Simulation summary

crystal & symmetry & method & remark & result \\
\hline
Cd1 Mg2 Mn1 Se1 Te3 & Pm & PBEsol & not the ground state & total spin moment 5.00 μB per formula unit \\
As1 Ba1 Ni1 & P63/mmc & r2SCAN & - & magnetic moment 0.19 μB/formula unit \\
rutile vanadium dioxide & - & vdW-DF & - & magnetic moment 1.00 μB/formula unit \\
Ti2NiAl3 & P63/mmc & MS1 & doubtful & magnetic moment 2.43 μB/formula unit \\
Cd1 Ga1 Gd1 & P-62m & r2SCAN & the magnetic order is undecided & total spin moment per formula unit 0.00 μB \\
Ga1 Ni2 Y1 & P63/mmc & r2SCAN+rVV10 & - & magnetic moment per formula unit 0.00 μB \\
Cs3CrF5 & P4/mbm & r2SCAN & the magnetic order is undecided & total spin moment 4.00 μB/formula unit \\
Cs2FeF5 & P4/mmm & r2SCAN & - & total magnetic moment per formula unit 0.00 μB \\
Ca1 K2 O10 P2 W1 & C2 & r2SCAN & - & net moment 0.00 μB/formula unit \\
Zn15PtO12S4 & Cm & r2SCAN & - & magnetic moment per formula unit 0.00 μB \\
Zn2NiTeO6 & C2/c & r2SCAN+U & the magnetic order is undecided & total magnetic moment per formula unit 2.0 μB \\
Fe3 Ta2 V1 & R-3m & r2SCAN & - & total magnetic moment per formula unit 0.00 μB \\
Bi1 Cs3 Ga8 & I-4m2 & r2SCAN & - & total magnetic moment per formula unit 0.00 μB \\
CrVO4-type TiPO4 & Cmcm & r2SCAN & - & total magnetic moment 0.00 μB per formula unit \\
Ba1 Ge1 Mg1 & P4/nmm & PBE & - & net moment per formula unit 0.00 μB \\
Co6 Fe2 Pd1 & C2/m & PBEsol & another spin order may be lower & magnetic moment 15.35 μB per formula unit \\